Simulation summary

NiFe2V3(PO4)6 in P1 | r2SCAN+U | ΔE_hull: 37 meV atom⁻¹ | volumetric mass density: 3.46 g/cm3
Li3Ce2US6 in C2/m | r2SCAN meta-GGA | ΔE_hull: 44 meV atom⁻¹ | cohesive energy per atom: 4.93 eV/atom | volumetric mass density: 4.54 g/cm3 | ΔH_f (incl. SOC): -1.915 eV/atom
SrGe2O5 in P-1 | r2SCAN meta-GGA | ΔE_hull: 10 meV atom⁻¹ | cohesive energy per atom: 5.22 eV/atom | volumetric mass density: 5.43 g/cm3
SiPN3 in P21 | r2SCAN meta-GGA | ΔE_hull: 10 meV atom⁻¹ | cohesive energy per atom: 5.30 eV/atom | volumetric mass density: 3.00 g/cm3
TaMo2O8 in Cm | r2SCAN+U | ΔE_hull: 44 meV atom⁻¹ | volumetric mass density: 4.71 g/cm3 | ΔH_f (incl. SOC): -2.295 eV/atom
AgAlI4 in I-4 | r2SCAN+rVV10 | ΔE_hull: 0.0 meV atom⁻¹ | cohesive energy per atom: 2.73 eV/atom | volumetric mass density: 4.63 g/cm3 | ΔH_f (incl. SOC): -0.596 eV/atom
Zn3Fe9(PO4)8 in P-1 | r2SCAN+U | ΔE_hull: 6 meV atom⁻¹ | volumetric mass density: 4.03 g/cm3
Rb2PdF6 in Fm-3m | r2SCAN meta-GGA | ΔE_hull: 0.0 meV atom⁻¹ | cohesive energy per atom: 3.55 eV/atom | volumetric mass density: 4.18 g/cm3
KPu2Br6 in P-31m | r2SCAN+rVV10 | ΔE_hull: 24 meV atom⁻¹ | cohesive energy per atom: 3.84 eV/atom | volumetric mass density: 4.97 g/cm3
LuNbO4 in P2/c | r2SCAN meta-GGA | ΔE_hull: 0.0 meV atom⁻¹ | cohesive energy per atom: 7.11 eV/atom | volumetric mass density: 7.80 g/cm3
Na3Ho2ErS6 in C2/m | r2SCAN meta-GGA (remark: 4f levels left out) | ΔE_hull: 0.0 meV atom⁻¹ | volumetric mass density: 4.72 g/cm3
Cs3TmF6 in P-1 | r2SCAN meta-GGA (remark: 4f levels left out) | ΔE_hull: 0.0 meV atom⁻¹ | volumetric mass density: 4.86 g/cm3
IrWTe4 in Cm | r2SCAN+rVV10 | ΔE_hull: 90 meV atom⁻¹ | cohesive energy per atom: 4.47 eV/atom | volumetric mass density: 9.26 g/cm3 | ΔH_f (incl. SOC): -0.114 eV/atom
Dy2CdGe4O12 in P-1 | r2SCAN meta-GGA (remark: 4f levels left out) | ΔE_hull: 24 meV atom⁻¹ | volumetric mass density: 5.78 g/cm3
RbCuH2 in Fd-3m | r2SCAN meta-GGA | ΔE_hull: 58 meV atom⁻¹ | cohesive energy per atom: 2.46 eV/atom | volumetric mass density: 4.29 g/cm3
CoOF3 in C2/m | r2SCAN+U+rVV10 | ΔE_hull: 138 meV atom⁻¹ | volumetric mass density: 3.75 g/cm3
LaBiOSe2 in P4/nmm | r2SCAN+rVV10 | ΔE_hull: 0.0 meV atom⁻¹ | cohesive energy per atom: 4.95 eV/atom | volumetric mass density: 6.97 g/cm3 | ΔH_f (incl. SOC): -1.895 eV/atom
SmMnTeO6 in Cc | r2SCAN+U (remark: 4f levels left out) | ΔE_hull: 0.0 meV atom⁻¹ | volumetric mass density: 6.13 g/cm3 | total magnetic moment μ_tot excluding 4f electrons: 4 μB per formula unit | ΔH_f (incl. SOC): -2.249 eV/atom
Rb2BaOsO6 in R-3 | r2SCAN meta-GGA | ΔE_hull: 4 meV atom⁻¹ | cohesive energy per atom: 4.66 eV/atom | volumetric mass density: 5.60 g/cm3 | ΔH_f (incl. SOC): -1.794 eV/atom
YRuF6 in C2/m | r2SCAN meta-GGA | ΔE_hull: 84 meV atom⁻¹ | cohesive energy per atom: 5.05 eV/atom | volumetric mass density: 3.78 g/cm3
Rb3CaZn2F9 in P-3m1 | r2SCAN meta-GGA | ΔE_hull: 2 meV atom⁻¹ | cohesive energy per atom: 4.13 eV/atom | volumetric mass density: 4.42 g/cm3
LiBiMnF6 in P-31c | r2SCAN+U | ΔE_hull: 33 meV atom⁻¹ | volumetric mass density: 5.28 g/cm3 | ΔH_f (incl. SOC): -2.760 eV/atom
NaAuPaTe3 in P21/m | r2SCAN+rVV10 | ΔE_hull: 42 meV atom⁻¹ | cohesive energy per atom: 4.05 eV/atom | volumetric mass density: 7.56 g/cm3 | ΔH_f (incl. SOC): -0.826 eV/atom
C13H17N5OS2Zn in P-1 | r2SCAN+rVV10 | ΔE_hull: 204 meV atom⁻¹ | cohesive energy per atom: 4.61 eV/atom | volumetric mass density: 1.62 g/cm3